{"compound": "orthorhombic germanium(II) sulfide", "space_group": "Pnma, #62", "method": "rev-vdW-DF2", "total magnetic moment [μB/formula unit]": 0.00}
{"compound": "CuAuGa2Al2", "space_group": "P4mm, #99", "method": "r²SCAN", "total magnetic moment [μB/formula unit]": 0.00}
{"compound": "KSrBi", "space_group": "F-43m, #216", "method": "GGA-PBE", "total magnetic moment [μB/formula unit]": 0.00}
{"compound": "CsLi2Bi", "space_group": "R-3m, #166", "method": "r²SCAN", "total magnetic moment [μB/formula unit]": 0.00}
{"compound": "cubic Laves phase GdNi2", "method": "DFT-LDA", "total magnetic moment [μB/formula unit]": 0.00}
{"compound": "Ti4Sn", "space_group": "P21/m, #11", "method": "r²SCAN", "remark": "the magnetic order is undecided", "total magnetic moment [μB/formula unit]": 0.74}
{"compound": "Bi3ScO6", "space_group": "Ia-3, #206", "method": "r²SCAN", "total magnetic moment [μB/formula unit]": 0.00}
{"compound": "HfTa2Nb2W12Os2", "space_group": "Cmmm, #65", "method": "r²SCAN", "total magnetic moment [μB/formula unit]": 0.00}